Computed values

- amorphous Zr70Al30 oxide: r2SCAN+rVV10 (remark: a learned potential made the glass) average Born effective charge of Al 3.02 e, average Born effective charge of O -2.39 e, average Born effective charge of Zr 5.01 e
- glassy Si26.9Ca9.2B2.3O51.7N9.9: r2SCAN+rVV10 (remark: a learned potential made the glass) average Born effective charge of B 2.06 e, average Born effective charge of Ca 2.35 e, average Born effective charge of N -2.04 e, average Born effective charge of O -1.74 e, average Born effective charge of Si 3.11 e
- melt-quenched amorphous Se51As22Ge21S6: r2SCAN+rVV10 (remark: a learned potential made the glass) average Born effective charge of As 1.03 e, average Born effective charge of Ge 2.42 e, average Born effective charge of S -1.59 e, average Born effective charge of Se -1.25 e
- amorphous Ta59Sr18Zr18Si5 oxide: r2SCAN+rVV10 (remark: a learned potential made the glass) average Born effective charge of O -2.36 e, average Born effective charge of Si 3.68 e, average Born effective charge of Sr 2.68 e, average Born effective charge of Ta 5.77 e, average Born effective charge of Zr 5.14 e
- melt-quenched amorphous Al2O3-ZrO2 (27.6 mol% ZrO2, balance Al2O3): r2SCAN+rVV10 (remark: a learned potential made the glass) average Born effective charge of Al 2.84 e, average Born effective charge of O -1.98 e, average Born effective charge of Zr 4.63 e
- amorphous Ta55Hf27Al18 oxide: r2SCAN+rVV10 (remark: a learned potential made the glass) average Born effective charge of Al 3.15 e, average Born effective charge of Hf 5.27 e, average Born effective charge of O -2.35 e, average Born effective charge of Ta 5.75 e
- melt-quenched amorphous Te40Si37Se23: r2SCAN+rVV10 (remark: a learned potential made the glass) average Born effective charge of Se -1.36 e, average Born effective charge of Si 1.73 e, average Born effective charge of Te -0.81 e